Computed values

* HgGaAlTeS2Se [P1]: hybrid DFT (HSE06) (remark: doubtful: it includes the strain energy of another functional's geometry) alloy formation enthalpy from the P1 parent compounds HgGaAlS3Se and HgGaAlTe3Se 11.78 meV/atom